Task: estimate the HSE06 result for Y2O2(CO3) in C2/c.
Answer: calculated band gap Eg 6.16 eV

Task: estimate the r2SCAN+U result for ZnMn₂GeO₆ in R3 (absolute temperature 600 K).
Answer: phonon thermal conductivity in the a direction inside one 100 nm grain 3.0 W/m-K, κL along b in a single 100 nm grain 3.0 W/m-K and phonon thermal conductivity in the c direction inside one 100 nm grain 1.9 W/m-K

Task: estimate the r2SCAN result for La3Ni2RhPt6 in R-3m.
Answer: shear modulus μ 61.9 GPa, E 165 GPa, Poisson's ratio 0.33, crystallographic density Dx 13.7 g/cm³, B 162 GPa and universal anisotropy 0.29

Task: estimate the LDA result for BaAg₂SnS₂Se₂ in C2 (under biaxial strain of +2% in the (001) plane).
Answer: calculated min. direct gap 0.849 eV

Q: What does r2SCAN give for Ca₂Pt₃AgZn₄ in P4̄m2?
A: The ε2^inter(3 eV) is 8.3 and the ε2^inter(5 eV) is 4.3.

Q: What does r2SCAN+rVV10 give for SrLaAgTe₂Se in Cmcm (absolute temperature 300 K)?
A: The 100 × F_cubic/F_harmonic at classical thermal displacements is 21, the percentage of the inverse lifetime of heat-carrying phonons due to four-phonon collisions is 11 and the percent of lattice heat conduction due to interband phonon tunneling is 9.

Q: What does r2SCAN give for SrCu2In5 in Immm?
A: The stiffness coefficient c11 is 95.7 GPa, the stiffness coefficient c12 is 38.2 GPa, the stiffness coefficient c13 is 28.4 GPa, the stiffness coefficient c22 is 120 GPa, the stiffness coefficient c23 is 43.8 GPa and the stiffness coefficient c33 is 91.4 GPa.

Task: estimate the r2SCAN result for BaGa₃ in P6₃/mmc.
Answer: bulk modulus 38 GPa

Q: What does r2SCAN give for the (100) surface of cubic Laves phase LuAl2 in Fd-3m (ending in half a plane of Lu over 2 Al)?
A: The E_surf is 1.57 J/m².

Q: What does r2SCAN give for La₂Fe₂O₃S₂ in I4/mmm?
A: The ΔE_hull is 30 meV atom⁻¹, the cohesive energy of the solid is 5.85 eV/atom and the crystallographic density Dx is 5.70 g/cm³.

Q: What does r2SCAN+U give for Ag₂Mn₃(P₂O₇)₂ in P1̄?
A: The bulk modulus is 101 GPa.

Q: What does r2SCAN give for the (0 1 0) face of ZrSi2-type HfGe₂ (Ge termination above Hf)?
A: The azimuthally averaged tensile surface stress is 1.3 N/m.

Q: What does r2SCAN with spin–orbit coupling give for holes in AgAlGeTe₄ in I4̄ (remark: The undoped crystal's own electrons and holes change the coefficient by 10 μV/K or more up to 10¹⁸ per cm³ at 600 K and up to 10¹⁹ at 900 K, and the second set's often at heavier doping and lower temperature too. Those values hang on the gap, and on giving electrons and holes the same relaxation time. r2SCAN usually makes a gap too narrow. HSE06 gives these bands a gap of 0.88 eV)?
A: The max. power factor/τ (T = 300 K) is 8.2 ×10¹⁰ W/(m K² s), the max. power factor/τ (T = 600 K) is 24 ×10¹⁰ W/(m K² s) and the max. power factor/τ (T = 900 K) is 37 ×10¹⁰ W/(m K² s).

Q: What does r2SCAN+rVV10 give for FeVTe3 in P21/m?
A: The fractional change in magnetic moment per fractional change in volume is 0.53 and the B is 24.8 GPa.

Task: estimate the r2SCAN result for B₆C in R3̄m.
Answer: ratio of bulk modulus to shear modulus 1.30, longitudinal sound velocity 13.8 km s⁻¹, transverse wave speed cT 8.50 km s⁻¹, mean acoustic wave velocity 9.38 km s⁻¹, Debye temperature TD 1411 K and minimum lattice thermal conductivity 4.4 W/m-K

Task: estimate the r2SCAN result for HfZrV2As2 in I4mm.
Answer: density of electronic states at εF 0.50 per eV per atom

Task: estimate the r2SCAN+rVV10 result for C₁₀H₁₀ClNO₃ in P2₁.
Answer: me* 4.20 m_e

Q: What does r2SCAN give for Pt₂InGa in Pmmn?
A: The ε2^inter(3 eV) is 12 and the ε2^inter(5 eV) is 8.1.

Task: estimate the r2SCAN+rVV10 with HSE06 band edges result for antisite Cd on the Se sublattice in wurtzite CdSe (Δμ at the growth limit of lowest defect ΔHf).
Answer: defect formation energy at mid-gap 1.37 eV

Q: What does r2SCAN give for Li₂EuSiO₄ in P3₁21?
A: The mean Li on-site force constant is 83 N/m, the mean Eu on-site force constant is 131 N/m, the mean Si on-site force constant is 713 N/m and the mean O on-site force constant is 258 N/m.

Q: What does r2SCAN+rVV10 shifted to the HSE06 gap give for Cs₄TlI₅ in I4?
A: The optical absorption edge at 1 μm⁻¹ (direct transitions only) is 4.30 eV, the calculated onset–gap separation (E_onset − E_gap) is 0.01 eV, the optical absorption edge at 10 μm⁻¹ (direct transitions only) is 4.30 eV, the direct optical absorption coefficient α at λ = 589 nm is 0.00 per μm and the ideal PCE at 0.5 μm absorber thickness (direct transitions only) is 0.0 %.

Task: estimate the r2SCAN+rVV10 result for BaIrSb₂ in Cmcm (remark: metallic, and in good metals electrons carry most of the heat).
Answer: ratio of bulk modulus to shear modulus 2.13, longitudinal sound velocity 3.72 km s⁻¹, transverse wave speed cT 2.00 km s⁻¹, mean acoustic wave velocity 2.23 km s⁻¹, Debye temperature TD 221 K and minimum lattice thermal conductivity 0.48 W/m-K

Task: estimate the HSE06 result for a neutral Nb interstitial in Ba3MgTaNbO9 in P3m1 (30-atom cell, from the pure elements) (remark: doubtful: it includes the strain energy of another functional's geometry).
Answer: ΔEf 6.65 eV

Q: What does r2SCAN give for Hf₄CuSi₄ in C2/m?
A: The real part of the relative permittivity at 633 nm is 4.4 and the dielectric loss factor ε″ at 633 nm wavelength is 20.

Q: What does HSE06 give for interstitial Pt in amorphous ZrO2 (remark: this method failed its lab check; a learned potential made the glass)?
A: The standard deviation of the thermodynamic transition level ε(+2/0) with respect to the VBM, over sites is 0.45 eV.

Task: estimate the r2SCAN result for La₆AuSn₂ in P6̄2m.
Answer: density of electronic states at εF 0.73 per eV per atom

Q: What does r2SCAN give for Ba₂Mg₂Ga in C2/c?
A: The stiffness coefficient c46 is -0.4 GPa.

In experiments on MnSiO3 (rhodonite, P-1), the refractive index is 1.733 (at 589 nm) and the size of the birefringence is 0.014 (natural gem mineral).
Q: What does HSE06 give for pyroxmangite (MnSiO3) in P-1?
A: The high-frequency dielectric constant is 3.00, the refractive index is 1.73, the birefringence δ is 0.020, the reflectance in the transparent region below the gap is 0.072 and the electronic polarizability is 5.54 Å³ per formula unit.

Task: estimate the r2SCAN result for NbPd2Ge3 in Pmc21.
Answer: abs. cross section per particle volume (small sphere in water, 400–700 nm) 12 μm²/μm³ and abs. cross section per particle volume (small sphere in water, 700–1350 nm) 5.0 μm²/μm³

Task: estimate the r2SCAN result for Y2HfIr4Ge3 in P-4m2.
Answer: Vzz(Y) 2.49 ×10²¹ V/m², quadrupole asymmetry parameter for yttrium 0.11 and quadrupole asymmetry parameter for hafnium 0.00

Q: What does HSE06 give for MgZn2V3O8 in C2/m?
A: The calculated band gap Eg is 1.81 eV.

Q: What does r2SCAN+SOC give for Zr₂CuAs₄ in P4̄m2 (under biaxial strain of +1.5% in the (001) plane)?
A: The V/N is 18.7 Å3/atom.